Calculated properties

With rev-vdW-DF2, we obtain for rhenium nitride tetrachloride (I4) a total spin moment of 0.00 μB per formula unit.
Calculations on Cu2MgS2Se2Si (C2) with r2SCAN+rVV10 yield a total spin moment of 0.00 μB per formula unit.
With r²SCAN, we obtain for AgMnO6Si2 (C2/c) a total spin moment of 4.0 μB per formula unit.
Calculations on Na2S3Sn (C2/m) with r²SCAN yield a total spin moment of 0.00 μB per formula unit.
Calculations on F5KMnNa (C2/m) with PBE+U (remark: another spin order may be lower) yield a total spin moment of 4.0 μB per formula unit.
Calculations on rock-salt manganese(II) oxide (Fm-3m) with PBE+U (remark: not the ground state) yield a total spin moment of 5.0 μB per formula unit.
With GGA-PBE, we obtain for Cl8Li5MnNa (Immm) (remark: another spin order may be lower) a total spin moment of 5.00 μB per formula unit.
With r²SCAN, we obtain for BaO6OsSb (P312) (remark: another spin order may be lower) a total spin moment of 3.00 μB per formula unit.